Computed values

copper hafnium tin sulfide CuHfSnS$_4$ (#74)
functional: r2SCAN
distance to the convex hull: 61 meV per atom
cohesive energy: 4.60 eV atom⁻¹
density of states at the Fermi energy: 0.26 per eV per atom
bare Sommerfeld coefficient: 4.34 mJ/(mol K²)
theoretical density: 5.53 g cm⁻³
formation energy per atom including spin-orbit coupling: -0.974 eV atom⁻¹

intermetallic La$_2$Pd$_4$GaSn (#164)
functional: r2SCAN
distance to the convex hull: 48 meV per atom
cohesive energy: 4.65 eV atom⁻¹
density of states at the Fermi energy: 0.58 per eV per atom
bare Sommerfeld coefficient: 10.88 mJ/(mol K²)
theoretical density: 8.65 g cm⁻³
formation energy per atom including spin-orbit coupling: -0.857 eV atom⁻¹

intermetallic TaNbMo$_2$ (#123)
functional: r2SCAN
distance to the convex hull: 2 meV per atom
cohesive energy: 6.58 eV atom⁻¹
density of states at the Fermi energy: 0.55 per eV per atom
bare Sommerfeld coefficient: 5.20 mJ/(mol K²)
theoretical density: 11.61 g cm⁻³
formation energy per atom including spin-orbit coupling: -0.168 eV atom⁻¹

SrBiSb (P21/m)
functional: r²SCAN+rVV10
distance to the convex hull: 24 meV per atom
cohesive energy: 3.19 eV atom⁻¹
density of states at the Fermi energy: 0.14 per eV per atom
bare Sommerfeld coefficient: 1.02 mJ/(mol K²)
theoretical density: 7.03 g cm⁻³
formation energy per atom including spin-orbit coupling: -0.752 eV atom⁻¹

intermetallic CaGaAl (#129)
functional: r2SCAN
distance to the convex hull: 7 meV per atom
cohesive energy: 3.31 eV atom⁻¹
density of states at the Fermi energy: 0.26 per eV per atom
bare Sommerfeld coefficient: 1.86 mJ/(mol K²)
theoretical density: 3.43 g cm⁻³

intermetallic V$_3$NiIr$_2$ (#65)
functional: r2SCAN
distance to the convex hull: 48 meV per atom
cohesive energy: 5.95 eV atom⁻¹
density of states at the Fermi energy: 0.85 per eV per atom
bare Sommerfeld coefficient: 12.00 mJ/(mol K²)
theoretical density: 12.67 g cm⁻³
formation energy per atom including spin-orbit coupling: -0.465 eV atom⁻¹

lanthanum rhodium germanide La$_3$Rh$_2$Ge$_4$ (#12)
functional: r2SCAN
distance to the convex hull: 31 meV per atom
cohesive energy: 5.19 eV atom⁻¹
density of states at the Fermi energy: 0.45 per eV per atom
bare Sommerfeld coefficient: 9.54 mJ/(mol K²)
theoretical density: 7.55 g cm⁻³

intermetallic YScMg$_2$ (#123)
functional: r2SCAN
distance to the convex hull: 26 meV per atom
cohesive energy: 2.95 eV atom⁻¹
density of states at the Fermi energy: 0.96 per eV per atom
bare Sommerfeld coefficient: 9.04 mJ/(mol K²)
theoretical density: 2.96 g cm⁻³

lithium iron germanide LiFe$_6$Ge$_6$ (#191)
functional: r2SCAN
distance to the convex hull: 0.0 meV per atom
cohesive energy: 4.16 eV atom⁻¹
density of states at the Fermi energy: 0.38 per eV per atom
bare Sommerfeld coefficient: 11.7 mJ/(mol K²)
theoretical density: 7.30 g cm⁻³
observed: density 7.21 g/cm³ (hexagonal, directly measured, not X-ray density)

holmium manganese carbide Ho$_{10}$Mn$_{13}$C$_{18}$ (#217)
functional: r2SCAN
distance to the convex hull: 0.0 meV per atom
density of states at the Fermi energy: 0.11 per eV per atom
bare Sommerfeld coefficient: 10.7 mJ/(mol K²)
theoretical density: 8.30 g cm⁻³
total magnetization excluding 4f moments: 5.09 μB per formula unit

ZrNbAl2 (P4/mmm)
functional: r2SCAN
distance to the convex hull: 103 meV per atom
cohesive energy: 5.22 eV atom⁻¹
density of states at the Fermi energy: 0.50 per eV per atom
bare Sommerfeld coefficient: 4.72 mJ/(mol K²)
theoretical density: 5.52 g cm⁻³

intermetallic Sr$_2$AgGa$_2$ (#38)
functional: r2SCAN
distance to the convex hull: 123 meV per atom
cohesive energy: 2.78 eV atom⁻¹
density of states at the Fermi energy: 0.47 per eV per atom
bare Sommerfeld coefficient: 5.50 mJ/(mol K²)
theoretical density: 5.26 g cm⁻³

molybdenum nickel phosphide MoNiP (#189)
functional: r2SCAN
distance to the convex hull: 0.0 meV per atom
cohesive energy: 5.14 eV atom⁻¹
density of states at the Fermi energy: 0.79 per eV per atom
bare Sommerfeld coefficient: 5.58 mJ/(mol K²)
theoretical density: 8.47 g cm⁻³
observed: density 8.26 g/cm³ (ordered Fe2P (C22) type, measured density)

intermetallic Mg$_2$Co$_3$Sn (#194)
functional: r2SCAN
distance to the convex hull: 118 meV per atom
cohesive energy: 3.49 eV atom⁻¹
density of states at the Fermi energy: 0.44 per eV per atom
bare Sommerfeld coefficient: 6.18 mJ/(mol K²)
theoretical density: 6.22 g cm⁻³
formation energy per atom including spin-orbit coupling: -0.013 eV atom⁻¹

intermetallic TiPt$_9$In$_2$ (#123)
functional: r2SCAN
distance to the convex hull: 0.0 meV per atom
cohesive energy: 5.68 eV atom⁻¹
density of states at the Fermi energy: 0.58 per eV per atom
bare Sommerfeld coefficient: 16.6 mJ/(mol K²)
theoretical density: 17.82 g cm⁻³
formation energy per atom including spin-orbit coupling: -0.600 eV atom⁻¹

Y$_3$Mg$_3$CuAgAu (#174)
functional: r2SCAN
distance to the convex hull: 0.0 meV per atom
cohesive energy: 3.49 eV atom⁻¹
density of states at the Fermi energy: 0.72 per eV per atom
bare Sommerfeld coefficient: 15.21 mJ/(mol K²)
theoretical density: 5.80 g cm⁻³
formation energy per atom including spin-orbit coupling: -0.428 eV atom⁻¹

terbium ruthenium germanide Tb$_3$Ru$_2$Ge$_3$ (#63)
functional: r2SCAN
distance to the convex hull: 18 meV per atom
density of states at the Fermi energy: 0.40 per eV per atom
bare Sommerfeld coefficient: 7.60 mJ/(mol K²)
theoretical density: 9.24 g cm⁻³

calcium palladium germanide CaPd$_3$Ge$_2$ (#191)
functional: r2SCAN
distance to the convex hull: 61 meV per atom
cohesive energy: 4.35 eV atom⁻¹
density of states at the Fermi energy: 0.43 per eV per atom
bare Sommerfeld coefficient: 6.12 mJ/(mol K²)
theoretical density: 7.72 g cm⁻³

zirconium telluride Zr$_5$Te$_6$ (#164)
functional: r²SCAN+rVV10
distance to the convex hull: 21 meV per atom
cohesive energy: 5.14 eV atom⁻¹
density of states at the Fermi energy: 0.48 per eV per atom
bare Sommerfeld coefficient: 12.5 mJ/(mol K²)
theoretical density: 7.14 g cm⁻³
formation energy per atom including spin-orbit coupling: -1.048 eV atom⁻¹

H$_2$ICl$_2$ (#15)
functional: r²SCAN+rVV10
distance to the convex hull: 43 meV per atom
cohesive energy: 2.21 eV atom⁻¹
density of states at the Fermi energy: 0.07 per eV per atom
bare Sommerfeld coefficient: 0.85 mJ/(mol K²)
theoretical density: 2.55 g cm⁻³
formation energy per atom including spin-orbit coupling: -0.463 eV atom⁻¹

Ba2Ag4InGe3 (P-4m2)
functional: r2SCAN
distance to the convex hull: 86 meV per atom
cohesive energy: 3.27 eV atom⁻¹
density of states at the Fermi energy: 0.46 per eV per atom
bare Sommerfeld coefficient: 10.9 mJ/(mol K²)
theoretical density: 7.21 g cm⁻³

V2Pd4Pt3 (C2/m)
functional: r2SCAN
distance to the convex hull: 44 meV per atom
cohesive energy: 5.10 eV atom⁻¹
density of states at the Fermi energy: 0.82 per eV per atom
bare Sommerfeld coefficient: 17.46 mJ/(mol K²)
theoretical density: 14.05 g cm⁻³
formation energy per atom including spin-orbit coupling: -0.343 eV atom⁻¹

intermetallic CaAg$_4$ (#87)
functional: r2SCAN
distance to the convex hull: 45 meV per atom
cohesive energy: 2.86 eV atom⁻¹
density of states at the Fermi energy: 0.34 per eV per atom
bare Sommerfeld coefficient: 4.05 mJ/(mol K²)
theoretical density: 7.98 g cm⁻³

lithium radium ruthenium oxide LiRa$_2$RuO$_6$ (#225)
functional: r2SCAN
distance to the convex hull: 1 meV per atom
cohesive energy: 4.80 eV atom⁻¹
density of states at the Fermi energy: 0.30 per eV per atom
bare Sommerfeld coefficient: 7.0 mJ/(mol K²)
theoretical density: 7.85 g cm⁻³
formation energy per atom including spin-orbit coupling: -2.020 eV atom⁻¹

intermetallic Sc$_2$Ir$_3$Al (#65)
functional: r2SCAN
distance to the convex hull: 29 meV per atom
cohesive energy: 6.58 eV atom⁻¹
density of states at the Fermi energy: 0.08 per eV per atom
bare Sommerfeld coefficient: 1.20 mJ/(mol K²)
theoretical density: 12.41 g cm⁻³
formation energy per atom including spin-orbit coupling: -1.051 eV atom⁻¹

intermetallic SrAgGaAl$_2$ (#44)
functional: r2SCAN
distance to the convex hull: 34 meV per atom
cohesive energy: 3.28 eV atom⁻¹
density of states at the Fermi energy: 0.34 per eV per atom
bare Sommerfeld coefficient: 4.00 mJ/(mol K²)
theoretical density: 4.92 g cm⁻³

intermetallic Mg$_5$CuZn (#123)
functional: r2SCAN
distance to the convex hull: 85 meV per atom
cohesive energy: 1.99 eV atom⁻¹
density of states at the Fermi energy: 0.35 per eV per atom
bare Sommerfeld coefficient: 5.74 mJ/(mol K²)
theoretical density: 3.02 g cm⁻³

intermetallic Sr$_2$CoCuSn$_4$ (#38)
functional: r2SCAN
distance to the convex hull: 56 meV per atom
cohesive energy: 3.56 eV atom⁻¹
density of states at the Fermi energy: 0.40 per eV per atom
bare Sommerfeld coefficient: 7.60 mJ/(mol K²)
theoretical density: 6.35 g cm⁻³
formation energy per atom including spin-orbit coupling: -0.404 eV atom⁻¹

uranium vanadium sulfide U$_2$VS$_6$ (#14)
functional: r2SCAN
distance to the convex hull: 48 meV per atom
cohesive energy: 5.24 eV atom⁻¹
density of states at the Fermi energy: 0.48 per eV per atom
bare Sommerfeld coefficient: 10.08 mJ/(mol K²)
theoretical density: 6.48 g cm⁻³
formation energy per atom including spin-orbit coupling: -1.540 eV atom⁻¹

intermetallic La$_2$PdSn$_2$ (#12)
functional: r2SCAN
distance to the convex hull: 15 meV per atom
cohesive energy: 4.64 eV atom⁻¹
density of states at the Fermi energy: 0.58 per eV per atom
bare Sommerfeld coefficient: 6.85 mJ/(mol K²)
theoretical density: 7.44 g cm⁻³
formation energy per atom including spin-orbit coupling: -0.945 eV atom⁻¹

lanthanum magnesium silicide La$_2$MgSi$_3$ (#69)
functional: r2SCAN
distance to the convex hull: 69 meV per atom
cohesive energy: 4.55 eV atom⁻¹
density of states at the Fermi energy: 0.29 per eV per atom
bare Sommerfeld coefficient: 4.14 mJ/(mol K²)
theoretical density: 4.59 g cm⁻³

Hg$_2$In$_2$ClF (#26)
functional: r²SCAN+rVV10
distance to the convex hull: 51 meV per atom
cohesive energy: 2.42 eV atom⁻¹
density of states at the Fermi energy: 0.08 per eV per atom
bare Sommerfeld coefficient: 1.08 mJ/(mol K²)
theoretical density: 7.98 g cm⁻³
formation energy per atom including spin-orbit coupling: -0.913 eV atom⁻¹